Simulation summary

Calculations on rhombohedral Cu4KP3 (space group R-3m) with HSE06 yield a volume of the unit cell (hexagonal axes, 24 atoms) of 423.0 Å³. With r2SCAN, we obtain for rhombohedral Al5AgS8 (space group R-3m) a unit cell volume (hexagonal axes) of 778.7 Å³ and a number of formula units Z of 3. With PBE, we obtain for rhombohedral Cr2LiF6 (space group R3) a volume of the unit cell (hexagonal axes) of 328.1 Å³ and a number of atoms in the cell of 27. With r2SCAN, we obtain for hexagonal Hf4SbAsP2 (space group P-6m2) a cell volume of 156.8 Å³, a number of atoms in the cell of 8 and a volume per atom of 19.60 Å³. Calculations on hexagonal Al3MnZr2 (space group P63/mmc) with r2SCAN yield a volume of the unit cell (Z = 2) of 210.1 Å³. With r2SCAN, we obtain for monoclinic Cu7AgO4 (space group C2/m) a volume of the conventional unit cell (Z = 2) of 323.2 Å³. With r²SCAN+rVV10, we obtain for orthorhombic Nb14S5 (space group Pnma) a conventional cell volume (76 atoms) of 1241 Å³. With r2SCAN, we obtain for trigonal Li2SiF6 (space group P312) a volume of the conventional unit cell of 87.21 Å³, a number of formula units Z of 1 and a volume per atom of 9.690 Å³.